Simulation summary

We ran SCAN on Pt3Si (Pm-3m) and found that its density of electronic states g(E) within roughly 0.2 eV on either side of the Fermi level is 0.342 states/eV per atom and its average electron speed at the Fermi level is 3.721 10⁵ m/s.

When the (0001) surface of PtAg (P-3m1) (9.5 Å film) is calculated with r2SCAN, the density of electronic states g(E) within roughly 0.2 eV on either side of the Fermi level is 0.689 states/eV per atom.

We ran r2SCAN on Zr2RhGa3 (Cm) and found that its formation enthalpy is -0.7 eV per atom.

When AgIn2PS2 (I-4m2) (on the lattice of AgIn2AsS2) is calculated with PBEsol+D3(BJ) (remark: doubtful: the gap is so narrow that the bands may be crossed or inverted), the calculated E_gap is 0.1 eV.

When Ca2Mg17 (R-3m) is calculated with r2SCAN, the real part of the dielectric function at 633 nm is -26 and the dielectric loss factor ε″ at 633 nm wavelength is 15.

We ran HSE06 on LaRhTiO6 (C2) and found that its calculated E_gap is 1.7 eV.

When Li2PbMnBr6 (R3) is calculated with r2SCAN+U+rVV10, the total magnetic moment per atom is 0.0 μB per atom.

When CaEuU2O8 (R-3m) is calculated with HSE06, the calculated E_gap is 0.0 eV.